First-principles data

Task: estimate the r²SCAN, against HSE06's band edges result for a Sc-for-Ti substitution in Ruddlesden–Popper Sr4Ti3O10.
Answer: defect's donor level, below the conduction-band bottom 3.09 eV, defect's acceptor level, above the valence-band top 0.42 eV and defect's deepest level, from the nearer band edge 0.42 eV

Q: What does HSE06 hybrid DFT give for a complex of a Ti-for-Si substitution and a Cl-for-C substitution in 4H-SiC?
A: The transition level above valence band (+3/+2) is 1.59 eV, the transition level below conduction band (+3/+2) is 1.55 eV, the transition level above valence band (+2/+1) is 2.22 eV, the transition level below conduction band (+2/+1) is 0.92 eV, the transition level above valence band (+1/0) is 2.67 eV and the transition level below conduction band (+1/0) is 0.47 eV.

Task: estimate the r2SCAN meta-GGA result for PrMn2Si2 (space group I4/mmm, no. 139).
Answer: rms displacement at 298 K (Pr, c) 0.075 Å, rms displacement at 298 K (Pr, perpendicular to c) 0.070 Å, rms displacement at 298 K (Mn, c) 0.076 Å, rms displacement at 298 K (Mn, perpendicular to c) 0.080 Å, rms displacement at 298 K (Si, c) 0.079 Å and rms displacement at 298 K (Si, perpendicular to c) 0.076 Å

Task: estimate the AFQMC result for SnPS3 (space group R-3).
Answer: cohesive energy 3.592 eV/atom

Q: What does r²SCAN + SOC give for holes in CsAg3S2 (space group C2/m, no. 12) (remark: The undoped crystal's own electrons and holes change the coefficient by 10 μV/K or more up to 10¹⁸ per cm³ at 600 K and up to 10¹⁹ at 900 K, and the second set's often at heavier doping and lower temperature too. Those values, of which some even have their sign reversed, hang on the gap, and on giving electrons and holes the same relaxation time. r2SCAN usually makes a gap too narrow. HSE06 gives these bands a gap of 1.31 eV)?
A: The Seebeck coefficient at 900 K (doping 1e+18 per cm³) is -2 μV/K, the Seebeck coefficient at 900 K (doping 1e+19 per cm³) is 480 μV/K, the Seebeck coefficient at 900 K (doping 1e+20 per cm³) is 320 μV/K and the Seebeck coefficient at 900 K (doping 1e+21 per cm³) is 134 μV/K.

Q: What does r2SCAN meta-GGA give for Np3HfZr2N6 (space group C2/m, no. 12)?
A: The states at Fermi level with spin-orbit coupling is 0.43 per eV per atom.

Q: What does DD-r²SCANH give for CdSiCl6 (space group R-3)?
A: The computed band gap is 4.69 eV.

Task: estimate the r²SCAN+rVV10 with HSE06 band edges result for Au(110) on a Ca2Ta2O7(110) substrate (remark: this method failed a lab check: a barrier's change between two metals on one substrate).
Answer: electron barrier 1.88 eV and hole barrier 1.83 eV

Task: estimate the DFT-LDA result for MgBeGe2P4 (space group I-4) (-3.6% biaxial strain in the (001) plane).
Answer: energy relative to the unstrained cell 20.60 meV/atom and mean in-plane stress, positive in tension -4.985 GPa

Q: What does r2SCAN meta-GGA give for Ba3PdIn2(010) (space group C2/c, no. 15)?
A: The work function is 1.91 eV.

Task: estimate the r²SCAN+rVV10 result for Cs2Au2TiTe4 (space group C222, no. 21).
Answer: computed least direct gap with spin-orbit coupling 1.39 eV

Q: What does r2SCAN meta-GGA give for Mg2PdGa3 (space group P6_3/mmc, no. 194)?
A: The permittivity at 633 nm (ε1) is -18 and the permittivity at 633 nm (ε2) is 31.

Task: estimate the r2SCAN meta-GGA result for TaCoIrZn (space group F-43m, no. 216).
Answer: electrons per atom (filled shells, Zn 3d) 9.9 and band centre from the Fermi level (filled shells, Zn 3d) -7.41 eV

Task: estimate the r2SCAN meta-GGA result for La2Ag3In4Ga (space group P-4m2, no. 115).
Answer: states at the Fermi level 0.41 per eV per atom

Q: What does r²SCAN+rVV10 give for La3ScO6 (space group R-3)?
A: The density-of-states mass of the electrons is 0.73 mₑ, the density-of-states mass of the holes is 11.04 mₑ, the electrons' least distance to the next band, among the states near their edge is 0.12 eV, the electron mass in the lightest direction is 0.73 mₑ, the electron mass in the heaviest direction is 0.81 mₑ and the distance from the electrons' edge to the other spin's is 0.00 eV.

Task: estimate the r2SCAN meta-GGA result for AgGaGeS4 (space group P1).
Answer: elastic constant (C44) 9.6 GPa, elastic constant (C55) 18.2 GPa, elastic constant (C66) 15.3 GPa, elastic constant (C14) -0.6 GPa, elastic constant (C15) 1.8 GPa and elastic constant (C16) -0.4 GPa

Q: What does r2SCAN meta-GGA give for La2Cu2Sn3 (space group Cmcm, no. 63)?
A: The field gradient Vzz (Cu) is -1.73 ×10²¹ V/m², the field gradient's asymmetry (Cu) is 0.40, the quadrupole coupling size (Cu) is 9.19 MHz and the highest NQR line (Cu) is 4.72 MHz.

Task: estimate the r²SCAN+rVV10 result for Sc3AlB5 (space group P-62m, no. 189).
Answer: magnetic moment 0.00 μB/atom

Q: What does HSE06 hybrid DFT give for La6Sn3N2 (space group I4/mmm, no. 139)?
A: The density is 6.16 g/cm³ and the energy above competing phases is 2 meV/atom.

Task: estimate the r²SCAN+rVV10 result for C14H24Cl12MnN8Nb6 (space group Fm-3m, no. 225).
Answer: rms displacement along one axis at 298 K (Mn) 0.105 Å, rms displacement along one axis at 298 K (Nb) 0.104 Å, rms displacement along one axis at 298 K (C) 0.162 Å, rms displacement along one axis at 298 K (N) 0.182 Å, rms displacement along one axis at 298 K (H) 0.246 Å and rms displacement along one axis at 298 K (Cl) 0.132 Å

Q: What does r2SCAN meta-GGA give for KNbTe2 (space group P-6m2, no. 187)?
A: The lowest optical phonon at the zone centre (negative if imaginary) is 91.15 cm⁻¹, the mean lattice thermal conductivity at 300 K is 4.875 W/(m K), the lattice thermal conductivity across the c axis at 300 K is 5.441 W/(m K), the lattice thermal conductivity along the c axis at 300 K is 3.742 W/(m K) and the mean lattice thermal conductivity at 300 K with a single isotope of each element is 4.964 W/(m K).

Q: What does r²SCAN+U give for CaMoO3 (space group C2/c, no. 15)?
A: The distance to the next valence band of its spin is 0.07 eV.

Task: estimate the r²SCAN+rVV10 with dielectric-dependent hybrid r²SCAN band edges result for the AgAlS2(110)/AgGaS2(110) interface, coincidence cell 3 (remark: this method missed its lab check).
Answer: valence offset (film less substrate) -0.44 eV and conduction offset (film less substrate) 0.71 eV

Q: What does SOGGA give for Nb2TaV2Al (space group C2/m, no. 12)?
A: The density of states within about 0.2 eV of the Fermi level is 0.939 states/eV per atom.